DFT results

| Formula | Space group | Method | Remark | Computed spin-resolved band gap (one channel) [eV] |
|---|---|---|---|---|
| Li2FeOsO6 | R3 | HSE06 | - | 2.43 |
| A-site-ordered perovskite DyCu3Mn4O12 | - | HSE06 | 4f levels left out | 3.35 |
| Rb6GeF12 | R-3 | HSE06 | - | 8.22 |
| CuNiSnS4 | Imma | HSE06 | - | 1.49 |
| Cs2KF4 | I4/mmm | HSE06 | - | 8.10 |
| Ag6ZrF12 | R-3 | HSE06 | - | 3.83 |
| Sr2MgFeO6 | Fm-3m | HSE06 | - | 2.47 |
| Co2VSe4 | Cm | HSE06 | - | 1.98 |
| Rb3Li2HgF8 | P-3m1 | HSE06 | - | 6.02 |
| Ce3IBr7 | P3m1 | HSE06 | - | 4.82 |
| Cr3O(PO4)3 | P21/m | HSE06 | - | 4.45 |
| Co3Rh4O12 | Im-3 | HSE06 | - | 2.06 |